Simulation summary

1. monoclinic FeGaMn4 [No. 12]: r²SCAN+rVV10 largest atomic moment 3.37 μB, magnetisation 0.00 T, size of the spin polarisation at Fermi level 0.00 %, lead of parallel spins over the best other order -182 meV per magnetic atom
2. monoclinic Au4Mg2Zn3 [No. 12]: r2SCAN field gradient Vzz (Mg) 0.65 ×10²¹ V/m², field gradient's asymmetry (Mg) 0.36, quadrupole coupling size (Mg) 3.12 MHz, highest NQR line (Mg) 0.914 MHz
3. rhombohedral B6BaLi3NaO12 (01-12) [No. 148], terminated by O over B, from the bulk band edges: r2SCAN surface electron affinity -0.01 eV
4. GaC3N5 [Pmmn]: r²SCAN+rVV10 net magnetic moment 0.00 μB per atom
5. YAgAu2 [P4/mmm]: r2SCAN volume 20.4 Å³ per atom
6. tetragonal CoMg14MnO16 [No. 123], point defect V_Mg (q = 0), Wyckoff position 2e at (0, 0.5, 0.5), Mg-rich limit: r²SCAN+U change of net moment 2 μB
7. orthorhombic Ge3LaMn [No. 65]: r2SCAN field gradient Vzz (La) -0.73 ×10²¹ V/m², field gradient's asymmetry (La) 0.82, quadrupole coupling size (La) 3.66 MHz, highest NQR line (La) 0.727 MHz, field gradient Vzz (Mn) 2.95 ×10²¹ V/m², field gradient's asymmetry (Mn) 0.00
8. monoclinic Br2Ca4PSb [No. 10]: PBEsol formation energy -1.53 eV per atom